MS-PBEl run on Al3Rh2Ti [P4/mmm, #123] finished: volume of the unit cell = 85.98 Å³, number of formula units Z = 1